Within r²SCAN, orthorhombic intermetallic LaFeGa4 (Cmcm) is found to have an E_hull of 116 meV atom⁻¹, an atomization energy per atom of 3.70 eV per atom, a DOS at the Fermi level of 0.44 per eV per atom, an unrenormalized Sommerfeld coefficient γ0 of 6.24 mJ/(mol K²) and a crystal density of 6.97 g/cc.